Simulation summary

Calculations on TiPdCu2 intermetallic (space group Pmmn) with DFT (r2SCAN) yield an energy above the convex hull of 33 meV per atom, an atomisation energy per atom of 4.45 eV atom⁻¹, a density of states at the Fermi energy of 0.59 per eV per atom, a band-structure Sommerfeld coefficient γ_band of 5.56 mJ/(mol K²) and a crystal density of 8.72 g/cm^3.
With PBEsol+DMFT, we obtain for PtNi6Cu intermetallic (space group P4/mmm) a γ_el of 107.20 mJ/(mol K²).
Calculations on Ca2VIr3 intermetallic (space group P63/mmc) with DFT (r2SCAN) yield an energy above the convex hull of 0.0 meV per atom, an atomisation energy per atom of 5.57 eV atom⁻¹, a density of states at the Fermi energy of 0.61 per eV per atom, a band-structure Sommerfeld coefficient γ_band of 8.64 mJ/(mol K²), a crystal density of 11.19 g/cm^3 and a ΔH_f (incl. SOC) of -0.535 eV atom⁻¹.
With DFT (r2SCAN), we obtain for Ba3Mg4Ag2 intermetallic (space group C2/m) an energy above the convex hull of 84 meV per atom, an atomisation energy per atom of 2.17 eV atom⁻¹, a density of states at the Fermi energy of 0.91 per eV per atom, a band-structure Sommerfeld coefficient γ_band of 19.26 mJ/(mol K²) and a crystal density of 3.96 g/cm^3.